With PBEsol, we obtain for Nb<sub>3</sub>Sn<sub>2</sub>Ta<sub>3</sub> (space group Pmm2) a volume of the conventional unit cell of 145.4 Å³ and a number of formula units Z of 1.
Calculations on AlAsGa<sub>4</sub>Sb<sub>4</sub> (space group Cm) with LAK yield a volume of the conventional unit cell of 585.9 Å³ and a number of formula units Z of 2.
Calculations on GeN<sub>2</sub>OSi (space group Cm) with PBE yield a volume of the conventional unit cell (20 atoms) of 261.8 Å³.
Calculations on O<sub>7</sub>P<sub>2</sub>V (space group C2/c) with PBE yield a volume of the conventional unit cell (40 atoms) of 527.6 Å³.
With r²SCAN, we obtain for L12-ordered CoPt<sub>3</sub> a volume of the conventional unit cell of 57.98 Å³ and a number of formula units Z of 1.
Calculations on Lu<sub>2</sub>NbO<sub>8</sub>Ta (space group P2) with MACE-MPA-0 (machine-learned potential) yield a volume of the conventional unit cell of 145.2 Å³ and a number of formula units Z of 1.
Calculations on AsGa<sub>3</sub>Sb<sub>2</sub> (space group Imm2) with r²SCAN yield a volume of the conventional unit cell (12 atoms) of 320.5 Å³.
Calculations on Cs<sub>2</sub>F<sub>6</sub>MnZn (space group P4/mmm) with r²SCAN yield a volume of the conventional unit cell of 155.9 Å³ and a number of formula units Z of 1.
With r2SCAN+D3(BJ), we obtain for GaTe (space group R3m) a volume of the conventional unit cell (hexagonal axes, 12 atoms) of 364.2 Å³ and a volume per atom of 30.35 Å³.
With MACE-MPA-0 (machine-learned potential), we obtain for Ba-122 (Ba-122) a volume of the conventional unit cell of 195.7 Å³, a number of atoms in the cell of 10 and a volume per atom of 19.57 Å³.
Calculations on delta-Y2S3 (space group P21/m) with r2SCANh yield a volume of the conventional unit cell (30 atoms) of 716.4 Å³ and a volume per atom of 23.88 Å³.
Calculations on tetragonal Ni<sub>3</sub>Ta with r²SCAN yield a volume of the conventional unit cell of 96.00 Å³, a number of atoms in the cell of 8 and a volume per atom of 12.00 Å³.
Calculations on indium(II) sulfide (space group Pnnm) with PET-OMAD-S (machine-learned potential) yield a volume of the conventional unit cell of 184.5 Å³, a number of atoms in the cell of 8 and a volume per atom of 23.07 Å³.
With rev-vdW-DF2, we obtain for Cs<sub>11</sub>F<sub>11</sub>Hg<sub>4</sub>Te<sub>4</sub> (space group R3m) a volume of the conventional unit cell (hexagonal axes) of 2687 Å³ and a number of atoms in the cell of 90.
Calculations on Cu<sub>2</sub>S<sub>3</sub>SeSiZn (space group Cm) with r2SCAN+rVV10 yield a volume of the conventional unit cell of 294.9 Å³ and a number of formula units Z of 2.
With r²SCAN, we obtain for Ba<sub>2</sub>O<sub>13</sub>Y<sub>2</sub>Zn<sub>8</sub> (space group Cm) a volume of the conventional unit cell of 711.0 Å³, a number of formula units Z of 2 and a volume per atom of 14.22 Å³.
With rVV10, we obtain for HfSe<sub>2</sub>Te<sub>2</sub>Ti (space group P3m1) a volume of the conventional unit cell (6 atoms) of 162.5 Å³.
Calculations on Co<sub>4</sub>Ge<sub>2</sub>Sn<sub>4</sub>Y (space group I-42m) with r²SCAN yield a volume of the conventional unit cell of 382.4 Å³ and a number of atoms in the cell of 22.
Calculations on HfZrCu (space group Ima2) with r²SCAN yield a volume of the conventional unit cell (Z = 4) of 224.2 Å³.
With PBEsol, we obtain for HfSc3Zn2Al6 (space group R3m) a volume of the conventional unit cell (hexagonal axes, Z = 3) of 616.4 Å³.
Calculations on AgAu<sub>2</sub>In<sub>2</sub>Ni (space group P3m1) with HSE06 yield a volume of the conventional unit cell of 106.8 Å³, a number of atoms in the cell of 6 and a volume per atom of 17.80 Å³.
With r²SCAN, we obtain for AsGa<sub>2</sub>In<sub>2</sub>N<sub>3</sub> (space group P3m1) a volume of the conventional unit cell (Z = 1) of 129.0 Å³.
With PBE+D3(BJ), we obtain for AuBiH<sub>4</sub>O<sub>4</sub> (space group P2/m) a volume of the conventional unit cell (Z = 1) of 115.0 Å³.
Calculations on Al<sub>3</sub>NbNiRu<sub>4</sub>Ti (space group Amm2) with PET-OMat-S (machine-learned potential) yield a volume of the conventional unit cell of 282.4 Å³ and a number of formula units Z of 2.